Calculated properties

formula & space group & method & ΔE$_f$ [eV atom⁻¹] \\
\hline
rhombohedral Na$_2$YAgBr$_6$ & R3 & PBEsol & -1.56 \\